crystal  symmetry  functional  result
IrOsO4  I41md  r2SCAN  unit cell volume (Z = 4) 255.4 Å³
Cu3SeS2  Imm2, no. 44  r2SCAN  unit cell volume 217.7 Å³; number of formula units Z 2
CaZnSeTe  R3m, no. 160  PBE  unit cell volume (hexagonal axes) 312.5 Å³; number of atoms in the cell 12
Nb2TaVSi4Sb4  I4mm  PBEsol  unit cell volume 419.6 Å³; number of formula units Z 2